CuAu3Zn6 in P21/m; DFT (r2SCAN); unit cell volume 294.8 Å³; number of formula units Z 2; volume per atom 14.74 Å³
TiSiN2O in Cc; MACE-MPA-0+D3(BJ) (machine-learned potential) (remark: doubtful: it relaxed to a cell whose proportions differ from the given one's by over 8%); unit cell volume 267.7 Å³; number of formula units Z 4; volume per atom 13.38 Å³
Fe5Pd in Cmmm; DFT (r2SCAN); unit cell volume 150.2 Å³; number of formula units Z 2
L11 PtAg in R-3m; MACE-MPA-0 (machine-learned potential); unit cell volume (hexagonal axes) 98.43 Å³; number of formula units Z 3
La2CdAs4 in P21; DFT (r2SCAN); unit cell volume 361.9 Å³; number of formula units Z 2
Hf6MnAs2 in P-62m; DFT-PBEsol; unit cell volume 164.3 Å³; number of formula units Z 1; volume per atom 18.26 Å³
Gd2GeO5 in C2/c; DFT (r2SCAN); unit cell volume 935.7 Å³; number of atoms in the cell 64
In4NAs3 in Cm; HISS; unit cell volume (Z = 2) 385.5 Å³; volume per atom 24.09 Å³
YCu4P2 in P42/mnm; DFT (r2SCAN); unit cell volume (Z = 2) 196.4 Å³
NbNi2 in P6/mmm; BEEF-vdW; unit cell volume 39.91 Å³; number of formula units Z 1; volume per atom 13.30 Å³
Y2W3O12 in C2/c; DFT (r2SCAN); unit cell volume 916.6 Å³; number of formula units Z 4
SrZrTeO6 in P312; DFT (r2SCAN); unit cell volume 133.6 Å³; number of formula units Z 1
rutile niobium dioxide in P42/mnm; DFT-PBEsol; unit cell volume (Z = 2) 69.93 Å³
SmMg3CuCd in Cmmm; DFT (r2SCAN); unit cell volume (Z = 8) 1051 Å³; volume per atom 21.90 Å³
Si2CGe in I-42d; DFT-PBEsol; unit cell volume 236.8 Å³; number of formula units Z 4
niobium metal (Nb); r2SCAN-L; unit cell volume (2 atoms) 36.25 Å³